Calculations on LaSc2Si3 (space group P4/mmm) with LDA yield a volume of the unit cell of 114.0 Å³ and a number of atoms in the cell of 6.
With PET-MAD-S 1.6 (machine-learned potential), we obtain for LaInSe<sub>2</sub> (space group P2<sub>1</sub>) a unit-cell volume (Z = 2) of 222.1 Å³ and a volume per atom of 27.76 Å³.
Calculations on BaCa<sub>2</sub>Zn<sub>2</sub>Sn<sub>2</sub> (space group R-3m) with r²SCAN yield a cell volume (hexagonal axes, 21 atoms) of 596.8 Å³ and a volume per atom of 28.42 Å³.
With r2SCAN+rVV10, we obtain for TiTeSe2O8 (space group Aem2) a volume of the unit cell (Z = 4) of 588.0 Å³.
Calculations on YRhTe (space group F-43m) with PBEsol yield a volume of the unit cell (12 atoms) of 268.2 Å³ and a volume per atom of 22.35 Å³.
With r²SCAN, we obtain for LaFeSi<sub>2</sub> (space group Cmcm) a conventional cell volume (Z = 4) of 288.6 Å³.
Calculations on LiLaIn<sub>6</sub> (space group P4/mmm) with MACE-MPA-0 (machine-learned potential) yield a volume of the conventional unit cell (Z = 1) of 204.3 Å³.
Calculations on AlGaB<sub>4</sub> (space group Immm) with SevenNet-l3i5 (machine-learned potential) yield a cell volume V of 108.1 Å³ and a number of atoms in the cell of 12.
With r²SCAN, we obtain for Nb2FeB2 (space group P4/mbm) (remark: doubtful) a cell volume V of 114.3 Å³ and a number of atoms in the cell of 10.
Calculations on Sc<sub>4</sub>Sb<sub>3</sub> (space group I-43d) with r2SCAN+rVV10 yield a unit cell volume (28 atoms) of 654.6 Å³ and a volume per atom of 23.38 Å³.
With r²SCAN, we obtain for SnGe8Si (space group Cm) a unit cell volume of 472.0 Å³ and a number of formula units Z of 2.
With r2SCAN+rVV10, we obtain for ZnBe<sub>2</sub>Se<sub>3</sub> (space group R3m) a unit cell volume (hexagonal axes, 18 atoms) of 338.8 Å³.
Calculations on Mo<sub>3</sub>Si<sub>4</sub> (space group I4/mmm) with PBEsol yield a cell volume V of 189.8 Å³ and a number of atoms in the cell of 14.
With r2SCAN+U, we obtain for YFeO<sub>2</sub> (space group R-3m) a cell volume V (hexagonal axes) of 188.6 Å³ and a number of formula units Z of 3.
With r²SCAN, we obtain for CaWO4 (space group I41/a) a volume of the unit cell of 311.5 Å³, a number of atoms in the cell of 24 and a volume per atom of 12.98 Å³.
With r²SCAN, we obtain for SrZnIn (space group P-6m2) a volume of the unit cell of 82.44 Å³, a number of atoms in the cell of 3 and a volume per atom of 27.48 Å³.
Calculations on Sr3Cu2H9 (space group P-3m1) with PBEsol yield a volume of the unit cell (Z = 1) of 150.4 Å³ and a volume per atom of 10.74 Å³.
With PBEsol, we obtain for Ga4GeSb2Se (space group I-42m) a unit-cell volume (Z = 2) of 417.6 Å³.
With r²SCAN, we obtain for Li<sub>3</sub>IrO<sub>3</sub> (space group P4<sub>2</sub>/mnm) a unit cell volume of 279.2 Å³ and a number of atoms in the cell of 28.
With r²SCAN, we obtain for Rb<sub>2</sub>K<sub>2</sub>CuCdSnAs (space group Pmma) a cell volume V (Z = 2) of 566.7 Å³.
Calculations on Zn<sub>4</sub>N<sub>2</sub>HF (space group F222) with PET-MAD-S 1.6 (machine-learned potential) yield a conventional cell volume (32 atoms) of 341.7 Å³.
With PBEsol, we obtain for Cu3Au-type NiPt<sub>3</sub> a unit cell volume (Z = 1) of 55.98 Å³.
With PBEsol, we obtain for La<sub>2</sub>ZnO<sub>2</sub> (space group I4/mmm) a unit-cell volume of 212.2 Å³ and a number of formula units Z of 2.
With r²SCAN, we obtain for Mo<sub>3</sub>ReSi<sub>8</sub> (space group C2/m) a cell volume (Z = 2) of 318.0 Å³.
Calculations on TaPtCu<sub>4</sub> (space group F-43m) with LDA yield a cell volume V of 295.4 Å³, a number of atoms in the cell of 24 and a volume per atom of 12.31 Å³.
With HSE06, we obtain for UCo<sub>4</sub>Sn (space group F-43m) a unit cell volume of 321.7 Å³ and a number of atoms in the cell of 24.
Calculations on zinc-blende AlN with PBEsol yield a unit cell volume (Z = 4) of 83.89 Å³.
Calculations on C14 Laves phase YbMg<sub>2</sub> with MACE-MPA-0 (machine-learned potential) yield a unit cell volume of 336.0 Å³, a number of formula units Z of 4 and a volume per atom of 28.00 Å³.
With r²SCAN, we obtain for V2ZnSn2 (space group Pcc2) a cell volume V of 730.8 Å³, a number of formula units Z of 8 and a volume per atom of 18.27 Å³.
With PBEsol, we obtain for Ga2SSe2 (space group Cc) a cell volume V of 470.9 Å³, a number of formula units Z of 4 and a volume per atom of 23.55 Å³.
Calculations on Cs<sub>2</sub>PdTe<sub>2</sub> (space group Immm) with r2SCAN+rVV10 yield a volume of the conventional unit cell (Z = 2) of 377.6 Å³.
Calculations on Sr<sub>2</sub>ZnBi<sub>2</sub> (space group Ibam) with SevenNet-l3i5 (machine-learned potential) yield a conventional cell volume of 696.7 Å³ and a number of atoms in the cell of 20.